AMSET without the carriers' screening of phonons (r²SCAN's bands fitted to HSE06's, with spin-orbit coupling) run on MgCdTeSe in R3m finished: electron mobility at 600 K (AMSET) = 95 cm²/Vs, AMSET-calculated power factor (PF) at 600 K, maximised over electron concentration = 3.7 μW/(cm K²), n-type Seebeck coefficient S (10¹⁹ cm⁻³, 600 K, AMSET) = -175 μV K⁻¹, peak dimensionless figure of merit for electron carriers at 600 K with an assumed phonon thermal conductivity κ_ph = 0.19, second-best-axis μ_n at 600 K computed with AMSET = 94 cm²/Vs, inverse electron lifetime due to polar phonons in the impurity-free crystal at 600 K = 97.8 per ps
AMSET without the carriers' screening of phonons (r²SCAN's bands fitted to HSE06's, with spin-orbit coupling) run on Tl2GaAlTe4 in I-42m, temperature: 600, bands: hse06, carriers: electrons, doping: 19 finished: electron mobility at 600 K (AMSET) = 13 cm²/Vs, second-best-axis μ_n at 600 K computed with AMSET = 12 cm²/Vs, POP share of the total electron scattering rate at 600 K (pure crystal) = 96 %, inverse electron lifetime due to polar phonons in the impurity-free crystal at 600 K = 254.0 per ps, electron mobility at n = 10¹⁹ cm⁻³ and 600 K (AMSET) = 13 cm²/Vs, AMSET n-type conductivity at 600 K for n = 10¹⁹ cm⁻³ = 20 S/cm
AMSET without the carriers' screening of phonons (r²SCAN's bands fitted to HSE06's, with spin-orbit coupling) run on TlNbSe3 in P21/c, temperature: 600, bands: hse06, carriers: electrons, doping: 19 finished: electron mobility at 600 K (AMSET) = 6 cm²/Vs, second-best-axis μ_n at 600 K computed with AMSET = 1 cm²/Vs, POP share of the total electron scattering rate at 600 K (pure crystal) = 96 %, inverse electron lifetime due to polar phonons in the impurity-free crystal at 600 K = 291.7 per ps, electron mobility at n = 10¹⁹ cm⁻³ and 600 K (AMSET) = 5 cm²/Vs, AMSET n-type conductivity at 600 K for n = 10¹⁹ cm⁻³ = 9 S/cm